- amorphous Si$_{23.4}$B$_{6.4}$Y$_{4.2}$Al$_{3.8}$O$_{49.8}$N$_{12.4}$: r2SCAN+rVV10 (remark: a learned potential made the glass) average Al Born effective charge Z* 2.76 e, average B Born effective charge Z* 2.08 e, average N Born effective charge Z* -2.06 e, average O Born effective charge Z* -1.79 e, average Si Born effective charge Z* 3.23 e, average Y Born effective charge Z* 3.62 e